{"compound": "tetragonal Mg₂AuGe", "space_group": "P4/mmm", "method": "r2SCAN meta-GGA", "real part of the dielectric function at 633 nm": -23, "Im(ε) at 633 nm": 9.3}
{"compound": "orthorhombic Cu₂PS₃", "space_group": "Imm2", "method": "r2SCAN meta-GGA", "real part of the dielectric function at 633 nm": 6.3, "Im(ε) at 633 nm": 1.7}
{"compound": "HfSb2", "space_group": "Pnnm", "method": "r2SCAN meta-GGA", "real part of the dielectric function at 633 nm": 8.7, "Im(ε) at 633 nm": 24}
{"compound": "La4OsPtBr2", "space_group": "P2/m", "method": "r2SCAN+rVV10", "real part of the dielectric function at 633 nm": 4.9, "Im(ε) at 633 nm": 8.4}
{"compound": "trigonal HfPt₃Zn₂", "space_group": "P-3m1", "method": "r2SCAN meta-GGA", "real part of the dielectric function at 633 nm": -7.2, "Im(ε) at 633 nm": 11}
{"compound": "Sc2MgGa2", "space_group": "P4/mbm", "method": "r2SCAN meta-GGA", "real part of the dielectric function at 633 nm": -5.7, "Im(ε) at 633 nm": 17}
{"compound": "hexagonal Nb₃S₄", "space_group": "P6₃/m", "method": "r2SCAN meta-GGA", "real part of the dielectric function at 633 nm": 9.8, "Im(ε) at 633 nm": 10}
{"compound": "orthorhombic Ca₃Ga₉Al₂", "space_group": "Immm", "method": "r2SCAN meta-GGA", "real part of the dielectric function at 633 nm": -2.6, "Im(ε) at 633 nm": 32}
{"compound": "monoclinic La₂RuGe", "space_group": "P2₁/m", "method": "r2SCAN meta-GGA", "real part of the dielectric function at 633 nm": 0.20, "Im(ε) at 633 nm": 18}
{"compound": "monoclinic PdIr₃Se₈", "space_group": "C2/m", "method": "r2SCAN+rVV10", "real part of the dielectric function at 633 nm": 0.94, "Im(ε) at 633 nm": 12}
{"compound": "orthorhombic Pd₈CuSb₂", "space_group": "Immm", "method": "r2SCAN meta-GGA", "real part of the dielectric function at 633 nm": -6.8, "Im(ε) at 633 nm": 19}
{"compound": "cubic CaLa₆Se₈", "space_group": "Fm-3m", "method": "r2SCAN+rVV10", "real part of the dielectric function at 633 nm": 2.5, "Im(ε) at 633 nm": 1.7}
{"compound": "orthorhombic SrYCuSi₃", "space_group": "Fmmm", "method": "r2SCAN meta-GGA", "real part of the dielectric function at 633 nm": 7.1, "Im(ε) at 633 nm": 16}
{"compound": "tetragonal Zr₂MoGa₂", "space_group": "P4/mbm", "method": "r2SCAN meta-GGA", "real part of the dielectric function at 633 nm": 9.4, "Im(ε) at 633 nm": 18}
{"compound": "tetragonal Hf₄NiGa", "space_group": "I422", "method": "r2SCAN meta-GGA", "real part of the dielectric function at 633 nm": -7.2, "Im(ε) at 633 nm": 14}
{"compound": "Zr2BiP", "space_group": "P63/mmc", "method": "r2SCAN meta-GGA", "real part of the dielectric function at 633 nm": 5.7, "Im(ε) at 633 nm": 18}
{"compound": "orthorhombic PdAu₅Zn₆", "space_group": "Cmmm", "method": "r2SCAN meta-GGA", "real part of the dielectric function at 633 nm": -14, "Im(ε) at 633 nm": 4.2}
{"compound": "monoclinic Pd₂Au₃Al₂", "space_group": "C2/m", "method": "r2SCAN meta-GGA", "real part of the dielectric function at 633 nm": -12, "Im(ε) at 633 nm": 10}
{"compound": "Sc2IrGa2", "space_group": "P4/mbm", "method": "r2SCAN meta-GGA", "real part of the dielectric function at 633 nm": 8.6, "Im(ε) at 633 nm": 13}
{"compound": "cubic Hf₃AuC", "space_group": "Pm-3m", "method": "r2SCAN meta-GGA", "real part of the dielectric function at 633 nm": 11, "Im(ε) at 633 nm": 13}
{"compound": "tetragonal Mg₂TiPd₉", "space_group": "P4/mmm", "method": "r2SCAN meta-GGA", "real part of the dielectric function at 633 nm": -10, "Im(ε) at 633 nm": 33}
{"compound": "SrCoNiAs2", "space_group": "I-4m2", "method": "r2SCAN meta-GGA", "real part of the dielectric function at 633 nm": -2.8, "Im(ε) at 633 nm": 9.7}
{"compound": "cubic MnNiCuAl", "space_group": "F-43m", "method": "r2SCAN meta-GGA", "real part of the dielectric function at 633 nm": -2.4, "Im(ε) at 633 nm": 10}
{"compound": "hexagonal Sr₂Ag₇Al₁₂", "space_group": "P-6", "method": "r2SCAN meta-GGA", "real part of the dielectric function at 633 nm": -6.3, "Im(ε) at 633 nm": 30}
{"compound": "orthorhombic Y₃MgC₄", "space_group": "Immm", "method": "r2SCAN meta-GGA", "real part of the dielectric function at 633 nm": -0.74, "Im(ε) at 633 nm": 12}
{"compound": "orthorhombic La₂NiRhZn₄", "space_group": "Amm2", "method": "r2SCAN meta-GGA", "real part of the dielectric function at 633 nm": 3.1, "Im(ε) at 633 nm": 18}
{"compound": "tetragonal Sr₅Pd₂Au", "space_group": "I4/mcm", "method": "r2SCAN meta-GGA", "real part of the dielectric function at 633 nm": -5.3, "Im(ε) at 633 nm": 12}
{"compound": "orthorhombic CaMgRh", "space_group": "Pnma", "method": "r2SCAN meta-GGA", "real part of the dielectric function at 633 nm": -6.5, "Im(ε) at 633 nm": 17}
{"compound": "Sr2Rh3CuSb4", "space_group": "P-4m2", "method": "r2SCAN meta-GGA", "real part of the dielectric function at 633 nm": -4.5, "Im(ε) at 633 nm": 8.1}
{"compound": "orthorhombic HfTa₂B₄", "space_group": "Immm", "method": "r2SCAN meta-GGA", "real part of the dielectric function at 633 nm": 2.6, "Im(ε) at 633 nm": 21}
{"compound": "rhombohedral Sc₂CS", "space_group": "R-3m", "method": "r2SCAN meta-GGA", "real part of the dielectric function at 633 nm": 13, "Im(ε) at 633 nm": 9.5}
{"compound": "tetragonal Ni₅CuSb₂", "space_group": "I4/mmm", "method": "r2SCAN meta-GGA", "real part of the dielectric function at 633 nm": -6.6, "Im(ε) at 633 nm": 16}